1. Al5RhCo2Ir2 in C2/m, no. 12: PBEsol+DMFT Sommerfeld coefficient 14.04 mJ/(mol K²)